Computed values

According to r2SCAN+rVV10, NiPtS2Br2 (space group P-3m1) has a volume of the conventional unit cell (12 atoms) of 251.8 Å³. According to PET-MAD-S 1.6 (machine-learned potential), Ti2SiGe (space group P21/m) has a unit cell volume of 246.5 Å³, a number of formula units Z of 4 and a volume per atom of 15.41 Å³. At the r2SCAN+rVV10 level, rhombohedral Sn₃Sb₄ (space group R-3m, rhombohedral) shows a conventional cell volume (hexagonal axes, 21 atoms) of 611.1 Å³. At the r2SCAN+D3(BJ)-ATM level, NaLi2VS2Se2 (space group Cmm2) shows a unit-cell volume of 487.5 Å³ and a number of formula units Z of 2. According to r2SCAN meta-GGA, monoclinic AlScO₃ (space group P2₁/m, monoclinic) has a volume of the conventional unit cell (10 atoms) of 107.0 Å³ and a volume per atom of 10.70 Å³. According to vdW-DF-cx, LaBrI2 (space group P21/m) has a unit cell volume (8 atoms) of 276.4 Å³ and a volume per atom of 34.55 Å³. At the DFT (PBE) level, tetragonal ScFe₄Be₈ (space group I4/mmm, tetragonal) shows a cell volume (Z = 2) of 267.0 Å³. According to r2SCAN meta-GGA, Cu3As (space group P63/mmc) has a unit cell volume (Z = 2) of 109.4 Å³ and a volume per atom of 13.68 Å³. According to vdW-DF-cx, monoclinic TlCdFBr₂ (space group P2₁/m, monoclinic) has a unit-cell volume of 269.2 Å³ and a number of atoms in the cell of 10. At the HSE06 hybrid DFT level, Fe3Se (space group Cmcm) shows a conventional cell volume of 243.2 Å³, a number of atoms in the cell of 16 and a volume per atom of 15.20 Å³. According to r2SCAN+U, rhombohedral NiPtO₃ (space group R-3, rhombohedral) has a unit-cell volume (hexagonal axes, Z = 6) of 317.7 Å³. At the DFT-LDA level, rock-salt CaSe (space group Fm-3m) shows a cell volume (Z = 4) of 194.2 Å³. According to r2SCAN meta-GGA, ScTlSe2 (space group R-3m) has a unit cell volume (hexagonal axes) of 314.5 Å³, a number of atoms in the cell of 12 and a volume per atom of 26.21 Å³. At the r2SCAN meta-GGA level, orthorhombic RbKAu₂SeS (space group Amm2, orthorhombic) shows a unit-cell volume of 364.3 Å³ and a number of atoms in the cell of 12. According to r2SCAN meta-GGA, tetragonal CuIn₄ (space group P4/nbm, tetragonal) (remark: doubtful) has a cell volume V (Z = 2) of 239.2 Å³. According to r2SCAN meta-GGA, monoclinic K₃La₂InO₆ (space group C2/m, monoclinic) has a unit cell volume of 412.8 Å³ and a number of atoms in the cell of 24.